Computed values

r2SCAN with spin–orbit coupling predicts that trigonal potassium magnesium vanadium fluoride K₃Mg₂VF₉ (P3̄m1) has a spin magnetisation of 0.18 T.